First-principles data

Cd2 Se1 Te1 (R3m, rhombohedral) was studied in SevenNet-0 (machine-learned potential), where its unit cell volume (hexagonal axes) equals 397.6 Å³ and its number of formula units Z equals 3.

Ag1 Sn1 (Pm-3m, cubic) was studied in r2SCAN meta-GGA, where its unit-cell volume (2 atoms) equals 44.20 Å³.

Co2 Cu2 Mn3 Pt1 (Fmm2, orthorhombic) was studied in r2SCAN meta-GGA (remark: doubtful: it relaxed to a cell whose proportions differ from the given one's by over 8%), where its unit-cell volume equals 420.0 Å³ and its number of formula units Z equals 4.

Ca2 Cd1 Sb2 (Cmc21, orthorhombic) was studied in r²SCAN+rVV10, where its unit cell volume equals 585.6 Å³ and its number of formula units Z equals 4.

Within r2SCAN meta-GGA, Al1 S1 (P63/mmc, hexagonal) is found to have a unit cell volume (Z = 4) of 181.8 Å³ and a volume per atom of 22.72 Å³.

Within r2SCAN meta-GGA, N4 Ti3 V1 (Cmmm, orthorhombic) is found to have a unit cell volume of 148.8 Å³ and a number of atoms in the cell of 16.

Within r²SCAN+D3(BJ), Ga2 S2 Te1 (R-3m, rhombohedral) is found to have a unit-cell volume (hexagonal axes, 15 atoms) of 321.8 Å³.

Within MACE-MPA-0 (machine-learned potential), Ba2LaCu2BiO7 (Pmm2) is found to have a unit cell volume of 203.8 Å³ and a number of atoms in the cell of 13.

CoMn(PO4)2 (P21/m) was studied in r²SCAN+U, where its unit cell volume equals 267.8 Å³ and its number of atoms in the cell equals 24.

Within DFT (PBE), Co1 Hf1 Li2 P2 (P-4m2, tetragonal) is found to have a volume of the conventional unit cell of 97.57 Å³ and a number of formula units Z of 1.

Rh2 Sn2 Sr1 (Fmmm, orthorhombic) was studied in r²SCAN+rVV10, where its conventional cell volume equals 447.3 Å³ and its number of atoms in the cell equals 20.

Cl3 Ta1 (C2/m, monoclinic) was studied in revPBE (remark: it relaxed far from the starting structure), where its unit cell volume equals 526.6 Å³, its number of atoms in the cell equals 16 and its volume per atom equals 32.91 Å³.

B8 Hf1 Nb4 Ta1 (C2/m, monoclinic) was studied in r2SCAN meta-GGA, where its conventional cell volume (Z = 2) equals 295.8 Å³.

Within r²SCAN+rVV10, Nb3BrCl6 (I4/mmm) is found to have a volume of the conventional unit cell of 995.6 Å³ and a number of atoms in the cell of 40.

Within r2SCAN meta-GGA, Ba2 Ni1 O6 Os1 (P-3m1, trigonal) is found to have a conventional cell volume of 399.6 Å³ and a number of formula units Z of 3.

C3 Ta2 V1 (C2/c, monoclinic) was studied in SevenNet-0 (machine-learned potential), where its volume of the conventional unit cell equals 254.2 Å³ and its number of atoms in the cell equals 24.